DFT results

Stillinger-Weber (force field) run on CdHg₅SeS₅ (#6) finished: unit cell volume (Z = 1) = 306.4 Å³
PET-MAD-S 1.6 (machine-learned potential) run on SnSiO4 (Pc) finished: unit cell volume = 207.4 Å³, number of formula units Z = 2
HSEsol run on Sc₂ZrGa (#123) finished: unit cell volume (4 atoms) = 83.31 Å³
LDA run on WMnFeAl (#216) finished: unit cell volume = 190.7 Å³, number of atoms in the cell = 16
r²SCAN run on La4Au3In (Pmm2) finished: unit cell volume (8 atoms) = 231.3 Å³
PET-MAD-S 1.6 (machine-learned potential) run on ordered In₁.₅Al₀.₅PN (#46) finished: unit cell volume = 604.8 Å³, number of atoms in the cell = 32
PBE+D4 run on AgCaAlAs₂ (#47) finished: unit cell volume = 132.5 Å³, number of formula units Z = 1
r²SCAN run on Cu5NiGa2S8 (P-42m) finished: unit cell volume (Z = 1) = 285.8 Å³
SevenNet-0 (machine-learned potential) run on ReSTe (#216) finished: unit cell volume (Z = 16) = 1095 Å³
r²SCAN run on Ti₂AlC MAX phase finished: unit cell volume = 110.8 Å³, number of formula units Z = 2
r2SCAN+rVV10 run on rock salt KCl finished: unit cell volume (Z = 4) = 242.3 Å³, volume per atom = 30.29 Å³
EAM (force field) run on TiMo₃ (#225) finished: unit cell volume (16 atoms) = 256.7 Å³, volume per atom = 16.04 Å³
r²SCAN run on CaSc2S3 (P-3m1) finished: unit cell volume (6 atoms) = 115.3 Å³, volume per atom = 19.21 Å³
r²SCAN run on Ta7Mo2Ga3 (P42/mmc) finished: unit cell volume = 400.6 Å³, number of formula units Z = 2, volume per atom = 16.69 Å³
PBE+D3(BJ) run on CuHgCl₄ (#115) finished: unit cell volume = 153.0 Å³, number of formula units Z = 1
GGA-PBEsol run on CuSbTe (Pmn21) finished: unit cell volume = 139.4 Å³, number of formula units Z = 2
HSEsol run on MgHf₄Zn (#123) finished: unit cell volume = 124.7 Å³, number of formula units Z = 1, volume per atom = 20.79 Å³
r²SCAN run on ordered ZnZr₀.₇₅Ti₀.₂₅N₂ (#156) finished: unit cell volume = 190.2 Å³, number of atoms in the cell = 16
r2SCAN+rVV10 run on Mg₂MnPBr₃ (#164) finished: unit cell volume = 327.5 Å³, number of atoms in the cell = 14
MS-B86bl run on NaInZrF6 (P312) finished: unit cell volume = 183.2 Å³, number of atoms in the cell = 9
GGA-PBEsol run on Ti₂CrSi₂ (#127) finished: unit cell volume = 137.8 Å³, number of formula units Z = 2
GFN1-xTB (tight binding) run on ordered Ti₀.₇₅Hf₀.₂₅C (#65) finished: unit cell volume = 165.4 Å³, number of atoms in the cell = 16
AM05 run on rock-salt HfN (Fm-3m) finished: unit cell volume (Z = 4) = 90.20 Å³
r2SCAN+rVV10 run on HfSbPS₆ (#2) finished: unit cell volume (18 atoms) = 464.4 Å³, volume per atom = 25.80 Å³
r²SCAN run on BiAlO3 (P21/m) finished: unit cell volume (Z = 2) = 131.2 Å³, volume per atom = 13.12 Å³
r²SCAN run on rock-salt BaS (Fm-3m) finished: unit cell volume (Z = 4) = 264.8 Å³, volume per atom = 33.11 Å³
rev-vdW-DF2 run on Y₈Se₃ (#166) finished: unit cell volume (hexagonal axes, Z = 3) = 929.0 Å³, volume per atom = 28.15 Å³
rSCAN run on LaIn₆ (#125) finished: unit cell volume (14 atoms) = 383.4 Å³
MACE-MPA-0 (machine-learned potential) run on IrCo₂PdSi₄ (#6) finished: unit cell volume = 105.2 Å³, number of atoms in the cell = 8
r²SCAN run on SrCa2Pt (Cmcm) finished: unit cell volume (16 atoms) = 528.0 Å³, volume per atom = 33.00 Å³
r²SCAN run on TiWCN (R3m) finished: unit cell volume (hexagonal axes, Z = 3) = 121.1 Å³
r2SCAN+U+rVV10 run on MnSO₃·3H₂O (#19) finished: unit cell volume = 507.9 Å³, number of formula units Z = 4